DFT results

[DFT (r2SCAN)] FeVZn (space group #107): avg. Bader vol. (V) = 11.1 Å³, avg. Bader vol. (Fe) = 14.0 Å³, avg. Bader vol. (Zn) = 14.3 Å³
[DFT (r2SCAN)] BP2Zr6 (space group #189): avg. Bader vol. (Zr) = 16.6 Å³, avg. Bader vol. (B) = 16.3 Å³, avg. Bader vol. (P) = 23.0 Å³
[DFT (r2SCAN)] AgScSe3Sr (space group #62): avg. Bader vol. (Ag) = 19.1 Å³, avg. Bader vol. (Sr) = 19.4 Å³, avg. Bader vol. (Sc) = 11.0 Å³, avg. Bader vol. (Se) = 32.1 Å³
[DFT (r2SCAN)] Rh2RuV (space group #123): avg. Bader vol. (V) = 9.1 Å³, avg. Bader vol. (Ru) = 14.8 Å³, avg. Bader vol. (Rh) = 14.9 Å³
[DFT (r2SCAN)] Dy4B6O15 (space group C2/c): avg. Bader vol. (Dy) = 13.1 Å³, avg. Bader vol. (B) = 1.2 Å³, avg. Bader vol. (O) = 11.8 Å³
[DFT (r2SCAN)] NaS4ScSi (space group #11): avg. Bader vol. (Na) = 10.1 Å³, avg. Bader vol. (Sc) = 10.7 Å³, avg. Bader vol. (Si) = 5.2 Å³, avg. Bader vol. (S) = 31.0 Å³
[DFT (r2SCAN)] AlGaGeMg (space group #6): avg. Bader vol. (Mg) = 6.4 Å³, avg. Bader vol. (Ga) = 23.7 Å³, avg. Bader vol. (Al) = 14.8 Å³, avg. Bader vol. (Ge) = 29.0 Å³
[DFT (r2SCAN)] AuSe2Y (space group #7): avg. Bader vol. (Y) = 15.3 Å³, avg. Bader vol. (Au) = 22.8 Å³, avg. Bader vol. (Se) = 28.2 Å³